Simulation summary

Task: estimate the r2SCAN result for Cu2Na3KP2 (space group Pm).
Answer: hole effective mass along the b axis 0.56 m₀, m_h at 3° to [001] 1.4 m₀ and valence-band hole effective mass at an angle of 3° to the reciprocal axis a* 3.5 m₀

Q: What does WC give for Al3PtTa2 (space group R-3m)?
A: The average DOS within approximately ±0.2 eV of the Fermi level is 0.419 states/eV per atom.

Task: estimate the r2SCAN result for natalyite (VNaSi2O6) (remark: in its own antiferromagnetic order).
Answer: net magnetization 0.00 μB/atom

Q: What does r²SCAN+rVV10 give for U3K2Te4O18(1 0 0) (space group P-1)?
A: The surface semilocal EA is 4.50 eV and the surface semi-local DFT ionization potential (IP) is 6.70 eV.

Q: What does r²SCAN + spin-orbit coupling give for Ca4SbPO (space group I4mm)?
A: The intrinsic σ/τ at 900 K is 0.00081 ×10¹⁸ per Ω m s.

Task: estimate the PBEsol result for ZrHfO4 (space group Pmn2_1) (+3% strain along the [100] axis, no transverse cell relaxation) (remark: without LO-TO splitting).
Answer: highest phonon wavenumber at q = 0 (without LO–TO splitting) 667 cm-1

Task: estimate the r²SCAN + spin-orbit coupling result for electron carriers in ZnCdTe2 (space group Cm).
Answer: Seebeck coefficient at 900 K and a carrier concentration of 1e+18 cm⁻³ -363 μV/K, Seebeck coefficient at 900 K and a carrier concentration of 1e+19 cm⁻³ -182 μV/K and Seebeck coefficient at 900 K and a carrier concentration of 1e+20 cm⁻³ -87 μV/K

Task: estimate the r2SCAN result for Ga10Hf11 (space group I4/mmm).
Answer: ħω_p (intraband, unscreened) 1.37 eV, lowest bare plasma energy over all polarisations 1.24 eV, energy of the lowest plasmon mode 17.12 eV, solar absorptance α_s (opaque) 45 %, visible light transmission (VLT) through a 10 nm film 22 % and spectral width of the hyperbolic regime 0.00 eV

Q: What does r2SCAN give for ZnNi3Ca2P4 (space group P-4m2)?
A: The mean Bader basin volume V_Bader of Ca is 12.3 Å3, the mean Bader basin volume V_Bader of Ni is 12.7 Å3, the mean Bader basin volume V_Bader of Zn is 12.4 Å3 and the mean Bader basin volume V_Bader of P is 18.6 Å3.

Q: What does r²SCAN+rVV10 shifted to the HSE06 gap give for TcHg2NaO4 (space group I-4m2)?
A: The theoretical absorption threshold measured from the band-gap energy is 0.27 eV, the direct absorption onset at α = 10 μm⁻¹ is 3.03 eV, the direct absorption coefficient at 589 nm is 0.086 per μm and the ideal solar conversion efficiency of a 0.5 micron thick PV cell without phonon-assisted absorption is 14.8 %.

Task: estimate the r²SCAN+U result for Fe2TeO6 (space group P4_2/mnm).
Answer: nearest-neighbour bond length d(Te–O) 1.93 Å and nearest-neighbour bond length d(Fe–O) 2.01 Å

Q: What does HSE06 give for UCsOBr4 (space group C2/m)?
A: The theoretical direct band gap is 3.17 eV.

Task: estimate the PBE+D3 result for ReK2H9 (space group P-62m).
Answer: formation enthalpy -0.29 eV atom⁻¹

Task: estimate the r²SCAN+rVV10 result for Co2Te3Se (space group C2/m).
Answer: net magnetization 0.00 μB/atom

Q: What does r²SCAN+rVV10 give for Mg2CaRb3Br9 (space group P-3m1)?
A: The nearest-neighbour bond length d(Mg–Br) is 2.63 Å, the nearest-neighbour bond length d(Ca–Br) is 2.81 Å and the nearest-neighbour bond length d(Rb–Br) is 3.79 Å.

Task: estimate the r2SCAN result for CdCu2SiSe3S (space group Cm).
Answer: energy spacing of the two uppermost valence bands 0.00 eV